{"compound": "Janus SnSSe", "space_group": "P3m1", "method": "MACE-MPA-0+D3(BJ) (machine-learned potential)", "unit cell volume (Z = 1) [Å³]": 71.98}
{"compound": "orthorhombic CuMgO2", "space_group": "Cmme", "method": "r²SCAN+U", "unit cell volume [Å³]": 151.2, "number of atoms in the cell": 16}
{"compound": "CaIrO3-type NaMgF3", "method": "DFT-LDA", "unit cell volume (20 atoms) [Å³]": 208.8}
{"compound": "hexagonal LaRu3Pb2", "space_group": "P6/mmm", "method": "DFT (PBEsol)", "unit cell volume [Å³]": 123.2, "number of formula units Z": 1}
{"compound": "cubic Tl2SCl6", "space_group": "Fm-3m", "method": "r²SCAN+rVV10", "unit cell volume (Z = 4) [Å³]": 899.6, "volume per atom [Å³]": 24.99}
{"compound": "orthorhombic NbWO4", "space_group": "Cmmm", "method": "DFT (PBE)", "unit cell volume [Å³]": 139.5, "number of formula units Z": 2}
{"compound": "hexagonal TiCuAl", "space_group": "P-6m2", "method": "r²SCAN+rVV10", "unit cell volume (Z = 1) [Å³]": 43.62}
{"compound": "monoclinic Rb2NiSe3", "space_group": "C2/m", "method": "DFT (r2SCAN)", "unit cell volume (24 atoms) [Å³]": 741.8}
{"compound": "orthorhombic BaY2CuO5", "space_group": "Pnma", "method": "DFT (r2SCAN)", "unit cell volume [Å³]": 492.5, "number of atoms in the cell": 36}
{"compound": "Bi2Cd5O8", "space_group": "I4/mmm", "method": "DFT (r2SCAN)", "unit cell volume (30 atoms) [Å³]": 435.0}
{"compound": "cubic Sc3Cu3Bi4", "space_group": "I-43d", "method": "DFT (r2SCAN)", "unit cell volume [Å³]": 863.6, "number of atoms in the cell": 40}
{"compound": "3R-TaS2", "space_group": "R3m", "method": "r²SCAN+D3(BJ)", "unit cell volume (hexagonal axes) [Å³]": 174.8, "number of atoms in the cell": 9, "volume per atom [Å³]": 19.42}
{"compound": "Li2Mn3O6", "space_group": "C2/m", "method": "r²SCAN+U", "unit cell volume (22 atoms) [Å³]": 206.8, "volume per atom [Å³]": 9.400}
{"compound": "monoclinic Cs2BaNpSe4", "space_group": "P2/m", "method": "r²SCAN+rVV10", "unit cell volume (8 atoms) [Å³]": 291.3}
{"compound": "monoclinic HfWO5", "space_group": "Pm", "method": "DFT (PBE)", "unit cell volume (7 atoms) [Å³]": 97.36}
{"compound": "antifluorite Rb2S", "space_group": "Fm-3m", "method": "PET-OMat-S (machine-learned potential)", "unit cell volume [Å³]": 481.2, "number of formula units Z": 4}